When monoclinic lithium dysprosium tungstate (LiDyW2O8) (P2/c) is calculated with DFT-r2SCAN (remark: 4f moments left out), the total magnetic moment is 0.00 μB/formula unit.

We ran DFT-r2SCAN on monoclinic C2Nb4NiS4 (P2/m) and found that its total magnetic moment is 0.00 μB/formula unit.

We ran r2SCAN+rVV10 on Sr(OH)2 (Pnma) and found that its total magnetic moment is 0.00 μB/formula unit.

When orthorhombic CdK2O2 (Pbcn) is calculated with DFT-r2SCAN, the total magnetic moment is 0.00 μB/formula unit.

We ran DFT (LDA) on Co2PtPd3Ni6 (Pmm2) (remark: another spin order may be lower) and found that its total magnetic moment is 9.06 μB/formula unit.

We ran DFT-r2SCAN on rock-salt scandium monoarsenide and found that its total magnetic moment is 0.00 μB/formula unit.

When trigonal AuSn6Ti10 (P-31m) is calculated with DFT-r2SCAN, the total magnetic moment is 5.20 μB/formula unit.

When cubic Ca2H6Mg (Fm-3m) is calculated with DFT-r2SCAN, the total magnetic moment is 0.00 μB/formula unit.

When rhombohedral F6NiZr (R-3) is calculated with DFT-PBEsol (remark: other calculations of this phase find no net moment), the total magnetic moment is 2.0 μB/formula unit.

When AlIrBr2Cl4 (C2/c) is calculated with r2SCAN+rVV10, the total magnetic moment is 0.00 μB/formula unit.

We ran DFT (LDA) on hexagonal Co3InSc2 (P63/mmc) and found that its total magnetic moment is 2.45 μB/formula unit.

We ran DFT-HSE06 on MgTeO4 (P2/c) and found that its total magnetic moment is 0.00 μB/formula unit.

We ran DFT-r2SCAN on CsCl-type CoFe and found that its total magnetic moment is 4.77 μB/formula unit.

We ran DFT-r2SCAN on rhombohedral F6HgRh (R-3) and found that its total magnetic moment is 0.00 μB/formula unit.

We ran r2SCAN+U on orthorhombic F7GaKMn (Imma) and found that its total magnetic moment is 0.00 μB/formula unit.

When orthorhombic CoFe2Ni8Pt (Amm2) is calculated with DFT-PBE (remark: another spin order may be lower), the total magnetic moment is 12.66 μB/formula unit.

We ran DFT-r2SCAN on beta-MgMoO4 (C2/m) and found that its total magnetic moment is 0.00 μB/formula unit.

We ran DFT-r2SCAN on KBaAu2Sb2 (P-3m1) and found that its total magnetic moment is 0.00 μB/formula unit.

We ran DFT-r2SCAN on monoclinic EuKS4Si (P21/m) and found that its total magnetic moment is 6.01 μB/formula unit.

When trigonal Al2C3Ta4 (P-3m1) is calculated with DFT-r2SCAN, the total magnetic moment is 0.00 μB/formula unit.

We ran DFT-HSE06 on Y2MgZrO6 (P21/c) and found that its total magnetic moment is 0.00 μB/formula unit.

When monoclinic Cu2Pb6Se9Sn2 (C2/m) is calculated with DFT-r2SCAN, the total magnetic moment is 0.00 μB/formula unit.

When monoclinic Fe2Na3O12P3 (C2/c) is calculated with DFT-r2SCAN, the total magnetic moment is 0.00 μB/formula unit.

We ran DFT-r2SCAN on tetragonal Al5Au18Be10Cu2Ir10 (I4/m) and found that its total magnetic moment is 0.00 μB/formula unit.

We ran WC on tetragonal AgNi (P4/mmm) and found that its total magnetic moment is 0.28 μB/formula unit.

We ran DFT-r2SCAN on Na2MnO3 (C2/m) and found that its total magnetic moment is 0.00 μB/formula unit.

When BaSiO3 (Cmc21) is calculated with DFT-r2SCAN, the total magnetic moment is 0.00 μB/formula unit.

We ran vdW-DF-cx on monoclinic FeMoSi2 (P21) and found that its total magnetic moment is 0.17 μB/formula unit.

We ran vdW-DF3-opt2 on Cs2Cl (I4/mmm) and found that its total magnetic moment is 0.00 μB/formula unit.

When monoclinic As4CrV3Zr4 (Pm) is calculated with DFT-PBEsol (remark: the magnetic order is undecided), the total magnetic moment is 0.60 μB/formula unit.

When Mg2Ge3O8 (C2/m) is calculated with r2SCAN+rVV10, the total magnetic moment is 0.00 μB/formula unit.

When tetragonal CuKLi2S2 (I4mm) is calculated with r2SCAN+rVV10, the total magnetic moment is 0.00 μB/formula unit.